Zn4SSe2Te (Pmm2, no. 25) / PBEsol+U / conventional cell volume (8 atoms) 176.2 Å³
YLuLa2O6 (Pm, no. 6) / DFT-PBEsol / conventional cell volume 143.7 Å³ / number of formula units Z 1
Pt2Ni3Co (C2/m, no. 12) / DFT-r2SCAN / conventional cell volume (24 atoms) 301.2 Å³
GeSb2Te4 (R-3m, no. 166) / DFT-PBEsol / conventional cell volume (hexagonal axes, 21 atoms) 606.1 Å³ / volume per atom 28.86 Å³
CaSrBa2P2O (Immm, no. 71) / SevenNet-0 (machine-learned potential) / conventional cell volume (Z = 2) 382.7 Å³
SmAlO3 (Pnma) / r²SCAN+rVV10 / conventional cell volume 207.0 Å³ / number of formula units Z 4 / volume per atom 10.35 Å³
PtVS2Se2 (P-3m1, no. 164) / PBE+D3(BJ) / conventional cell volume (6 atoms) 111.4 Å³
Li2SrTaNbO7 (Cmmm) / DFT-PBE / conventional cell volume 584.6 Å³ / number of formula units Z 4
ZnAg2SiSSe3 (Cm, no. 8) / DFT-PBEsol / conventional cell volume 361.7 Å³ / number of formula units Z 2
Ge3TiO8 (C2/m, no. 12) / CHGNet 0.3.0 (machine-learned potential) / conventional cell volume 239.4 Å³ / number of formula units Z 2
Ti2C (R-3m, no. 166) / vdW-DF3-opt2 / conventional cell volume (hexagonal axes) 116.5 Å³ / number of formula units Z 3
YMn2Al2C (P4/mmm) / MS-PBEl (remark: doubtful) / conventional cell volume (Z = 1) 85.95 Å³ / volume per atom 14.33 Å³
Bi2AgS3Br (P21/m, no. 11) / SevenNet-0 (machine-learned potential) / conventional cell volume (Z = 2) 347.6 Å³ / volume per atom 24.83 Å³
Ta2NbWC3 (R3m) / DFT-PBEsol / conventional cell volume (hexagonal axes, 21 atoms) 248.6 Å³ / volume per atom 11.84 Å³
Mo2O2Br7Cl (P1, no. 1) / r²SCAN+rVV10 / conventional cell volume 306.8 Å³ / number of formula units Z 1
La2SI2 (R-3m, no. 166) / rev-vdW-DF2 / conventional cell volume (hexagonal axes, 15 atoms) 505.2 Å³